DFT results

Ba2Sr(PO4)2 (space group R-3m) was studied in AFQMC on cohesion (with the RPA's size correction), where its cohesive energy by AFQMC equals 5.82 eV per atom and its share of the cohesive energy that comes from correlation equals 34.4 %.
tetragonal LiYO2 (space group P4/nmm, no. 129) was studied in AFQMC on cohesion (with the RPA's size correction), where its cohesive energy by AFQMC equals 5.91 eV per atom and its share of the cohesive energy that comes from correlation equals 31 %.